crystal  symmetry  functional  volume of the unit cell (20 atoms) [Å³]
Nb2Te2Se  C2/m  r2SCAN  472.8